* Mo3Se2S4 (P-6m2, hexagonal): r2SCAN powder d 4.86 pm/V, largest d with pump and harmonic polarised alike 7.04 pm/V, Miller ratio 0.004 pm/V